[Boltzmann equation in r²SCAN+rVV10] Ca3UAs4 (space group #139): mean lattice thermal conductivity at 300 K by the Boltzmann equation in r2SCAN = 9.78 W/(m K)
[Boltzmann equation in r²SCAN+rVV10] Pd3P2S8 (space group #164), temperature: 300: mean lattice thermal conductivity at 300 K by the Boltzmann equation in r2SCAN = 2.80 W/(m K), lattice thermal conductivity in its worst direction at 300 K by the Boltzmann equation in r2SCAN = 2.38 W/(m K), ratio of the lattice thermal conductivity in r2SCAN with dispersion forces at 300 K in the best direction to that in the worst = 1.3, mean width of the phonons, as a share of their frequency, in r2SCAN with dispersion forces at 300 K = 0.8 %, share of the lattice thermal conductivity that is tunnelling between modes at 300 K by the Boltzmann equation in r2SCAN = 3 %
[Boltzmann equation in r²SCAN+rVV10] Ca3PdO4 (space group #12), temperature: 300: mean lattice thermal conductivity at 300 K by the Boltzmann equation in r2SCAN = 12.99 W/(m K)
[Boltzmann equation in r²SCAN] OsPS (space group P21/c), temperature: 300: mean lattice thermal conductivity at 300 K by the Boltzmann equation in r2SCAN = 42.84 W/(m K), share of the lattice thermal conductivity that is tunnelling between modes at 300 K by the Boltzmann equation in r2SCAN = 0.0 %
[Boltzmann equation in r²SCAN] NaInS2 (space group #166), temperature: 300: mean lattice thermal conductivity at 300 K by the Boltzmann equation in r2SCAN = 2.87 W/(m K), lattice thermal conductivity in r2SCAN at 300 K in the worst direction = 1.89 W/(m K), ratio of the lattice thermal conductivity in r2SCAN at 300 K in the best direction to that in the worst = 1.8, mean width of the phonons, as a share of their frequency, in r2SCAN at 300 K = 3.7 %, share of the lattice thermal conductivity that is tunnelling between modes at 300 K by the Boltzmann equation in r2SCAN = 6 %
[Boltzmann equation in r²SCAN] Y2VO4(PO4) (space group #119): mean lattice thermal conductivity at 300 K by the Boltzmann equation in r2SCAN = 9.12 W/(m K)
[Boltzmann equation in r²SCAN] LiAlF4 (space group #14), temperature: 300: mean lattice thermal conductivity at 300 K by the Boltzmann equation in r2SCAN = 6.36 W/(m K)
[Boltzmann equation in r²SCAN] LiCu2VS4 (space group #111), temperature: 300: mean lattice thermal conductivity at 300 K by the Boltzmann equation in r2SCAN = 5.77 W/(m K), lattice thermal conductivity in r2SCAN at 300 K in the worst direction = 1.98 W/(m K), ratio of the lattice thermal conductivity in r2SCAN at 300 K in the best direction to that in the worst = 3.9, mean width of the phonons, as a share of their frequency, in r2SCAN at 300 K = 2.4 %, share of the lattice thermal conductivity that is tunnelling between modes at 300 K by the Boltzmann equation in r2SCAN = 3 %